Calculated properties

1. rhombohedral BiAl(BO3)2 (space group R-3, #148), Li interstitial (Li_{i}): r²SCAN binding energy of a single interstitial Li atom -0.49 eV, voltage for inserting one lithium atom -0.49 V, V(host + one Li atom) − V(host) 13.6 Å³, change in total cell magnetisation on addition of one lithium atom 1 μ_B